- P$\bar{3}$m1 platinum ditelluride (0001) grown on P6$_{3}$/mmc Ta$_{2}$AlC(0001): r2SCAN+rVV10 W$_{sep}$ 2.30 J m-2, shortest interfacial contact distance 2.69 angstrom, contact potential V$_{c}$ -0.660 eV
- SrLaMnSbO$_{6}$ [Pc]: r2SCAN+U stiffness matrix element C$_{44}$ 80.3 GPa, stiffness matrix element C$_{55}$ 71.7 GPa, stiffness matrix element C$_{66}$ 56.3 GPa, stiffness matrix element C$_{15}$ 2.3 GPa, stiffness matrix element C$_{25}$ -4.4 GPa, stiffness matrix element C$_{35}$ 4.3 GPa
- CuAgC$_{4}$N$_{6}$ [Amm2], 2/2 superlattice: rev-vdW-DF2 (remark: doubtful: two programs disagree under rev-vdW-DF2) average volume per atom 13.7 A^3/atom
- ThNi2B2C [I4/mmm]: PBEsol + SOC λ$_{ep}$ 0.63, proportion of the total e-ph coupling strength λ carried by the three lowest-lying branches 31 %, T$_{c}$ 4.0 K, anisotropic superconducting transition temperature 6.0 K, Tc (McMillan) 4.9 K, Tc (Allen-Dynes) 5.0 K [observed: superconducting temperature 8 K (LuNi2B2C type)]
- In2Ga2SeTe3 [R3m], -2.4% biaxial strain in the (0001) plane: DFT (PBEsol) (remark: doubtful) density of states within about 0.2 eV of the Fermi energy 0.370 states/eV per atom, energy relative to the unstrained structure 6.773 meV per atom
- F$\bar{4}$3m copper(I) bromide (110)/Pm$\bar{3}$m barium stannate (110) heterointerface: r2SCAN+rVV10 with HSE06 band edges barrier height for holes going from CuBr to BaSnO$_{3}$ 2.14 eV, barrier height for electrons going from BaSnO$_{3}$ to CuBr 1.75 eV
- CaThBr$_{6}$ [Pmma]: r2SCAN+rVV10 electron effective mass along a 8.7 mₑ, electron effective mass along [001] 17 mₑ, conduction-band effective mass along b 46 mₑ
- LiBe$_{2}$AlO$_{4}$ [P3m1]: DFT (r2SCAN) bulk modulus B$_{0}$ 180 GPa
- Ac$_{2}$CoSi$_{3}$ [Fmmm]: DFT (r2SCAN) density of states at the Fermi energy including spin-orbit interaction 0.44 per eV per atom
- AgCuAl$_{4}$ [P4/mcc]: DFT (r2SCAN) softest optical mode frequency at q = 0 (negative if unstable) 60.36 cm-1
- Li$_{8}$LuScTi$_{4}$Te$_{13}$ [P3m1]: DFT (PBEsol) (remark: the magnetic order is undecided) largest local moment 0.84 Bohr magnetons, magnetisation μ$_{0M}$ 0.04 T, magnitude of the spin polarization at the Fermi level 15 %, E(lowest non-FM order) − E(FM) 0.0 meV per magnetic atom
- PtF$_{4}$ [I4$_{1}$md], uniaxial strain ε = -0.75% along [110]: DFT (PBEsol) average strain perpendicular to the loading direction 0.057 %